First-principles data

Task: estimate the SevenNet-l3i5 (machine-learned potential) result for CoNbSi2Zr in No. 119 (remark: without LO-TO splitting).
Answer: highest Γ-point phonon frequency 469 1/cm